Simulation summary

* Sc4Pd4Cu4Ga2AlIn (space group #121): PET-OMAD-S (machine-learned potential) volume of the conventional unit cell 494.2 Å³, number of atoms in the cell 32, volume per atom 15.45 Å³
* Co2VO5 (space group #58): r2SCAN+U volume of the conventional unit cell (Z = 4) 411.2 Å³